Computed values

formula; symmetry; functional; result
trigonal Sr₃Mg₂Cu₂As₄; No. 164; DFT (r2SCAN); "shear modulus 42.8 GPa; Young's modulus 103 GPa; Poisson ratio 0.20; density 4.75 g/cm³; hydrostatic bulk modulus 57.6 GPa; universal anisotropy index 0.09"
orthorhombic Zn₂PtO₄; No. 74; DFT (r2SCAN); "shear modulus 56.8 GPa; Young's modulus 153 GPa; Poisson ratio 0.35; density 8.28 g/cm³; hydrostatic bulk modulus 168 GPa; universal anisotropy index 0.47"
rhombohedral TiZn₃Ga₃; No. 166; DFT (r2SCAN); "shear modulus 54 GPa; Young's modulus 135 GPa"
Sc2Be5C4; P63/mmc; DFT (r2SCAN); "shear modulus 176 GPa; Young's modulus 400 GPa"